DFT results

Lu6WO12 (space group R-3), lutetium interstitial by r2SCAN with HSE06 band edges => unpaired electrons (charge +3) 0.00, unpaired electrons (charge +2) 1
Mg2Ag5In (space group Pbam) by DFT (r2SCAN) => interband ε2 (0.5 eV) 69, interband ε2 (0.75 eV) 38, interband ε2 (1 eV) 18, interband ε2 (1.25 eV) 12, interband ε2 (1.5 eV) 13, interband ε2 (2 eV) 14
SrLa4Si3O13 (space group P63) by DFT (r2SCAN) => mean electron effective mass 20.00 m_e
C15H11NOS2 (space group P-1) by r2SCAN+rVV10 => bulk modulus 11 GPa
ThCu2Si2 (space group I4/mmm) by DFT (r2SCAN) => interband ε2 (3 eV) 20, interband ε2 (5 eV) 8.7
zinc-blende CdTe (space group F-43m), Ga on Cd's site next to a vacancy of Te by hybrid DFT (HSE06) => metastable transition level above valence band (+3/+2) 0.57 eV, metastable transition level below conduction band (+3/+2) 0.95 eV, metastable transition level above valence band (+2/+1) 0.34 eV, metastable transition level below conduction band (+2/+1) 1.17 eV, metastable transition level above valence band (0/-1) 1.01 eV, metastable transition level below conduction band (0/-1) 0.51 eV
Ag2V2O7 (space group C2/m) by hybrid DFT (HSE06) => computed band gap 1.35 eV
Ca4P2Te (space group I-42d), at T = 300 K by r2SCAN+rVV10 => frequency below which heat is carried in 100 nm grains (50%) 60 cm-1, frequency below which heat is carried in 100 nm grains (90%) 200 cm-1
YPt2Al (space group Pnma) by DFT (r2SCAN) => volume 18.2 Å³/atom
LaZnGa3 (space group I-4m2), [100]–[001] shear strain: +1.8% by DFT (r2SCAN) => density of states within about 0.2 eV of the Fermi level 0.227 states/eV per atom, energy relative to the unstrained cell 0.010 meV/atom, shear stress 0.417 GPa
beta-cadmium diphosphide by DFT (r2SCAN) => powder d 0.00 pm/V, largest d with pump and harmonic polarised alike 0.00 pm/V
Mn5Ir (space group Amm2) by r2SCAN-L (remark: doubtful: it includes the strain energy of another functional's geometry) => formation energy 0.05 eV/atom